Ir (111)/Ta2GaC (0001) / r2SCAN+rVV10 / work of separation: 6.62 J/m² / closest atomic contact across the interface: 2.51 Å / ΔΦ (Ir relative to Ta2GaC): 0.563 eV
IrO2 (100)/TiO2 (101) (I41/amd) / r2SCAN+rVV10 (remark: this method failed a lab check: work of separation) / work of separation: 1.11 J/m²
MoC (10-10)/TiB2 (10-11) / r2SCAN+rVV10 / work of separation: 4.26 J/m² / closest atomic contact across the interface: 1.71 Å / ΔΦ (MoC relative to TiB2): 0.723 eV
Sm2O2Te (101)/GeSe (100) / r2SCAN+rVV10 / work of separation: 0.71 J/m² / closest atomic contact across the interface: 1.83 Å / interface dipole barrier: -1.37 eV
P63/mmc Re(0001) on Fm-3m Ag(111) / r2SCAN+rVV10 / work of separation: 3.33 J/m² / closest atomic contact across the interface: 2.89 Å / ΔΦ (Re relative to Ag): 0.360 eV
Al (111)/AlSb (111)B, coincidence cell 3 / r2SCAN+rVV10 (remark: this method failed a lab check: work of separation) / work of separation: 1.05 J/m²
Im-3m Nb(110) on Pbcn CaB2O4(101) / r2SCAN+rVV10 (remark: this method failed a lab check: work of separation) / work of separation: 1.09 J/m²
BaAl2O4 (0001)/hexagonal MoTe2 (0001) / r2SCAN+rVV10 / work of separation: 0.369 J/m² / closest atomic contact across the interface: 3.14 Å / interface dipole barrier: 0.371 eV
Pt (110)/Li2Te (110), coincidence cell 3 / r2SCAN+rVV10 (remark: this method failed a lab check: work of separation) / work of separation: 1.88 J/m²
InSe (0001) (P63/mmc)/Cs2S3 (110) / r2SCAN+rVV10 / work of separation: 0.21 J/m² / closest atomic contact across the interface: 3.36 Å / interface dipole barrier: 0.75 eV
VNi3 (101)/BiS2 (10-1) / r2SCAN+rVV10 (remark: this method failed a lab check: work of separation) / work of separation: 3.73 J/m²
P6/mmm ThIr5(0001) on Pnma Sr2Ge(100) / r2SCAN+rVV10 (remark: this method failed a lab check: work of separation) / work of separation: 3.48 J/m²